DFT results

Formula & Space group & Case & Theory & Remark & Result \\
\hline
tetragonal TiBa3S5 & I4/mcm & Ba self-interstitial, defect formation energy minimized over growth conditions & r2SCAN+rVV10 with HSE06 band edges & further charges may be stable & ΔEf(q = +2) with the Fermi energy at the VBM 1.53 eV; ΔEf(q = +1) with the Fermi energy at the VBM 3.12 eV \\
monoclinic NaYPO4F & C2/m & Na-on-Y antisite, defect formation energy minimized over growth conditions & r2SCAN with HSE06 band edges & further charges may be stable & ΔEf(q = -1) with the Fermi energy at the VBM 4.47 eV; ΔEf(q = -2) with the Fermi energy at the VBM 6.91 eV \\
α-Si3N4 & - & Ti substituting for Si, growth environment most conducive to this defect, lattice site 6c (0.08, 0.51, 0) & r2SCAN with HSE06 band edges & - & ΔEf(q = 0) with the Fermi energy at the VBM 1.32 eV; ΔEf(q = -1) with the Fermi energy at the VBM 5.49 eV; ΔEf(q = -2) with the Fermi energy at the VBM 11.11 eV \\
CaAl4O7 & C2/c & Mg on Al's site, site 8f at 0.12 0.44 0.74, in the growth that favours it most & r2SCAN with HSE06 band edges & further charges may be stable & ΔEf(q = 0) with the Fermi energy at the VBM 1.70 eV; ΔEf(q = -1) with the Fermi energy at the VBM 3.57 eV \\
MgBe2Te3 & Cc & Al on Be's site, site 4a at 0.5 0.24 0.99, in the growth that favours it most & r2SCAN+rVV10 with HSE06 band edges & - & ΔEf(q = +1) with the Fermi energy at the VBM -1.09 eV; ΔEf(q = -1) with the Fermi energy at the VBM 3.57 eV \\
hexagonal W3Se4S2 & P-6m2 & Se-on-S antisite, defect formation energy minimized over growth conditions & r2SCAN+rVV10 with HSE06 band edges & The perfect crystal gains by a distortion that a defect or a carrier set off in another calculation, so it is probably unstable at 0 K, and these numbers are for the undistorted form; Its formation energy is below zero at every Fermi level, so either the crystal takes up this defect in bulk, or a competing phase that would limit it isn't listed & ΔEf(q = 0) with the Fermi energy at the VBM -0.12 eV; ΔEf(q = -1) with the Fermi energy at the VBM 1.59 eV \\
trigonal MgCa2BaSi2O8 & P-3 & Ba vacancy, defect formation energy minimized over growth conditions & r2SCAN with HSE06 band edges & further charges may be stable & ΔEf(q = +2) with the Fermi energy at the VBM 4.70 eV; ΔEf(q = 0) with the Fermi energy at the VBM 5.11 eV; ΔEf(q = -1) with the Fermi energy at the VBM 5.26 eV; ΔEf(q = -2) with the Fermi energy at the VBM 7.09 eV \\
CaB2C2 & I4/mcm & B vacancy, in the growth that favours it most & r2SCAN with HSE06 band edges & further charges may be stable & ΔEf(q = +3) with the Fermi energy at the VBM 1.63 eV; ΔEf(q = +2) with the Fermi energy at the VBM 2.28 eV; ΔEf(q = +1) with the Fermi energy at the VBM 2.62 eV; ΔEf(q = 0) with the Fermi energy at the VBM 3.59 eV \\